formula  symmetry  theory  change in cohesive energy on going from DFT to diffusion QMC [eV atom⁻¹]
zinc-blende BeS  F-43m  diffusion Monte Carlo on cohesion (with LDA's fixed nodes, against r²SCAN+rVV10)  -0.32
Al2CS  I-42d  diffusion Monte Carlo on cohesion (with LDA's fixed nodes, against r²SCAN)  0.00
(NH4)2KSiF7  P212121  diffusion Monte Carlo on cohesion (with LDA's fixed nodes, against r²SCAN)  0.02
B6As  Cmcm  diffusion Monte Carlo on cohesion (with LDA's fixed nodes, against r²SCAN+rVV10)  -0.24
strontium iodide (SrI2)  P42/mnm  diffusion Monte Carlo on cohesion (with LDA's fixed nodes, against r²SCAN)  0.09
barium hydrosulfide (Ba(SH)2)  P-3m1  diffusion Monte Carlo on cohesion (with LDA's fixed nodes, against r²SCAN+rVV10)  -0.11
BaSi6N8  Imm2  diffusion Monte Carlo on cohesion (with LDA's fixed nodes, against r²SCAN+rVV10)  -0.10
antifluorite beryllium carbide  -  diffusion Monte Carlo on cohesion (with LDA's fixed nodes, against r²SCAN)  -0.30